Simulation summary

Calculations on AlGa₂Cu₂Ba (space group Cmcm) with DFT-r2SCAN yield a Vzz(Ba) of -11.2 ×10²¹ V/m², an EFG asymmetry (Ba) of 0.08, an abs(CQ) for Ba of 63.9 MHz, a frequency of the uppermost Ba NQR line of 32.0 MHz, a Vzz(Cu) of -1.66 ×10²¹ V/m² and an EFG asymmetry (Cu) of 0.64.